Simulation summary

VRuRhIr (#47)
functional: r2SCAN
energy above the convex hull: 15 meV per atom
E$_{coh}$: 6.26 eV/atom
density of states at the Fermi level: 0.75 per eV per atom
γ$_{bare}$: 7.04 mJ/(mol K²)
volumetric mass density: 13.7 g cm⁻³
formation energy with SOC: -0.379 eV/atom

La$_2$ScPt$_3$Al$_4$ (#115)
functional: r2SCAN
energy above the convex hull: 110 meV per atom
E$_{coh}$: 5.33 eV/atom
density of states at the Fermi level: 0.66 per eV per atom
γ$_{bare}$: 15.6 mJ/(mol K²)
volumetric mass density: 8.19 g cm⁻³
formation energy with SOC: -1.000 eV/atom

Sc4GeSe2S (P2/m)
functional: r2SCAN
energy above the convex hull: 13 meV per atom
E$_{coh}$: 5.22 eV/atom
density of states at the Fermi level: 0.38 per eV per atom
γ$_{bare}$: 7.12 mJ/(mol K²)
volumetric mass density: 4.61 g cm⁻³

Sc3Co2Cu (P4/mmm)
functional: r2SCAN
energy above the convex hull: 0.0 meV per atom
E$_{coh}$: 4.54 eV/atom
density of states at the Fermi level: 0.55 per eV per atom
γ$_{bare}$: 7.74 mJ/(mol K²)
volumetric mass density: 5.44 g cm⁻³